{"compound": "Ag3MoI2Br6", "space_group": "C2/m", "method": "HSE", "calculated energy gap for one spin direction [eV]": 2.68}